Simulation summary

crystal  space group  method  remark  energy released upon reaction with solid Ni [eV per Ni atom]
SrLa$_5$Al$_5$MoO$_{18}$  P4mm, #99  r²SCAN  the crystal is unstable  0.56